Computed values

HfCoGa5 (space group P4/mmm) | DFT (r2SCAN) | modulus of elasticity in shear: 61 GPa | Young's modulus of elasticity: 157 GPa
CrAl4C4 (space group P21/m), double counting: fixed, bands: r2scan, kelvin: 600 | r²SCAN+DMFT at 600 K with a fixed double counting | magnetic-ion character at the poorer band edge in DMFT, set to 0 if gapless or if a wide band determines the gap: 0.00 %
orthorhombic germanium diphosphide (GeP2) (space group Pbam, no. 55), carbon substitutional on phosphorus (C_P), Wyckoff site 4h, x = 0.05, y = 0.9, z = 0.5 | r²SCAN+rVV10 with HSE06 band edges | number of singly occupied orbitals in the 0 charge state: 1 | number of singly occupied orbitals in the -1 charge state: 0.00
tetragonal K4 S4 Sn1 (space group P-42_1c, no. 114) | r²SCAN+rVV10 | computed band gap E_g: 2.86 eV
monoclinic I5 Rb3 Tl2 (space group C2/m, no. 12), vacant iodine site (Va_I), Wyckoff 2c, x = 0, y = 0, z = 0.5, in the chemical potential limit that most favors the defect | r²SCAN+rVV10 with HSE06 band edges | midgap formation energy: 0.81 eV
triclinic C22H30CuN4O14S2 (space group P-1, no. 2) | hybrid DFT (HSE06) | magnitude of the largest Cu magnetic moment within atomic spheres: 0.71 Bohr magnetons
WTiMo2Se7S (space group P1), close pair | GFN1-xTB (tight binding) (remark: doubtful: it relaxed to a cell whose proportions differ from the given one's by over 8%) | mean density of states in a window of roughly ±0.4 eV centred on E_F: 0.455 states/eV per atom | pair interaction energy E_int (negative values indicate attraction): 0.030 eV
MgHg4Se5 (space group I-4m2) | r²SCAN+rVV10 | number of 5d electrons per mercury atom in filled states: 10 | centre of gravity of the occupied Hg 5d states with respect to the Fermi energy: -6.54 eV | number of 4p electrons per selenium atom in filled states: 5.0 | centre of gravity of the occupied Se 4p states with respect to the Fermi energy: -2.40 eV
(20-21) hexagonal Ge1 Pt1 Zr1 surface (space group P-62m, no. 189) | DFT (r2SCAN) | specific surface energy: 1.59 J m-2
monoclinic manganese metagermanate | r²SCAN+U | ΔE_hull: 0.0 meV/atom | volumetric mass density: 4.89 g/cc [experiment: MnGeO3 (orthopyroxene, Pbca): density 4.777 g/cm³ (calculated from lattice constants, X-ray diffraction)]
trigonal Ga15 S16 Tl1 (space group P3m1, no. 156) | HSE06+D3 | computed band gap with SOC: 2.11 eV | volumetric mass density: 4.32 g/cc | decomposition energy (negative if stable): 38 meV/atom
tetragonal Cu4 Ga3 In1 La2 (space group P-4m2, no. 115) | DFT (r2SCAN) (remark: metallic, and in good metals electrons carry most of the heat) | bulk/shear modulus ratio: 2.40 | longitudinal wave speed c_L: 4.32 km s⁻¹ | transverse speed of sound: 2.24 km s⁻¹ | average sound speed v_avg: 2.51 km s⁻¹ | Debye characteristic temperature: 279 K | minimum lattice thermal conductivity: 0.69 W m⁻¹ K⁻¹